First-principles data

Calculations on Mg2CrWO6 (P1) with r²SCAN+U yield an elastic stiffness C45 of 4.2 GPa, an elastic stiffness C46 of -6.3 GPa and an elastic stiffness C56 of -8.0 GPa.
With r²SCAN+rVV10, we obtain for C3H6BiI2NS2 (C2/c) an elastic stiffness C46 of 0.7 GPa.
With r2SCAN meta-GGA, we obtain for Mn$_2$Ni$_3$P (#166) an elastic stiffness C11 of 285 GPa, an elastic stiffness C12 of 90.1 GPa, an elastic stiffness C13 of 102 GPa, an elastic stiffness C33 of 381 GPa, an elastic stiffness C44 of 100 GPa and an elastic stiffness C14 of 8.7 GPa.
With r²SCAN+U, we obtain for CaFe$_2$Ti$_2$(PO$_4$)$_6$ (#146) an elastic stiffness C15 of 0.0 GPa.
With r²SCAN+rVV10, we obtain for C$_{10}$H$_{18}$Cu$_3$N$_4$O$_{16}$P$_4$ (#2) an elastic stiffness C11 of 48.6 GPa, an elastic stiffness C12 of 34.9 GPa, an elastic stiffness C13 of 38.0 GPa, an elastic stiffness C22 of 121 GPa, an elastic stiffness C23 of 40.4 GPa and an elastic stiffness C33 of 103 GPa.
Calculations on CaMgTi$_2$O$_6$ (#146) with r2SCAN meta-GGA yield an elastic stiffness C15 of 16.9 GPa.
With r2SCAN meta-GGA, we obtain for Gd$_2$B$_5$ (#14) an elastic stiffness C46 of -6.9 GPa.
With r²SCAN+rVV10, we obtain for BiZr$_2$Se$_6$ (#12) an elastic stiffness C46 of 14.2 GPa.
Calculations on B32 sodium thallide with r2SCAN meta-GGA yield an elastic stiffness C11 of 26.7 GPa, an elastic stiffness C12 of 22.4 GPa and an elastic stiffness C44 of 18.6 GPa.
Calculations on Sc2PtSi (P21/m) with r2SCAN meta-GGA yield an elastic stiffness C44 of 75.0 GPa, an elastic stiffness C55 of 47.0 GPa, an elastic stiffness C66 of 84.3 GPa, an elastic stiffness C15 of 18.5 GPa, an elastic stiffness C25 of -1.2 GPa and an elastic stiffness C35 of 3.3 GPa.
Calculations on TaNb3 (Fm-3m) with r2SCAN meta-GGA yield an elastic stiffness C11 of 261 GPa, an elastic stiffness C12 of 143 GPa and an elastic stiffness C44 of 29.8 GPa.
Calculations on K$_4$SnSb$_2$F$_{14}$ (#2) with r2SCAN meta-GGA yield an elastic stiffness C44 of 14.5 GPa, an elastic stiffness C55 of 10.4 GPa, an elastic stiffness C66 of 14.7 GPa, an elastic stiffness C14 of -0.2 GPa, an elastic stiffness C15 of 0.5 GPa and an elastic stiffness C16 of -3.9 GPa.
Calculations on V2MnRh3 (Cmmm) with r2SCAN meta-GGA yield an elastic stiffness C11 of 257 GPa, an elastic stiffness C12 of 152 GPa, an elastic stiffness C13 of 172 GPa, an elastic stiffness C22 of 282 GPa, an elastic stiffness C23 of 165 GPa and an elastic stiffness C33 of 327 GPa.
Calculations on CsGd(CO$_3$)$_2$ (#2) with r2SCAN meta-GGA yield an elastic stiffness C24 of 9.0 GPa, an elastic stiffness C25 of 2.1 GPa, an elastic stiffness C26 of -1.5 GPa, an elastic stiffness C34 of 0.1 GPa, an elastic stiffness C35 of -0.2 GPa and an elastic stiffness C36 of -1.4 GPa.
Calculations on La$_3$MgN (#221) with r²SCAN+rVV10 yield an elastic stiffness C11 of 112 GPa, an elastic stiffness C12 of 33.2 GPa and an elastic stiffness C44 of 34.9 GPa.
Calculations on TiNb3B4 (Pmm2) with r2SCAN meta-GGA yield an elastic stiffness C44 of 211 GPa, an elastic stiffness C55 of 194 GPa and an elastic stiffness C66 of 255 GPa.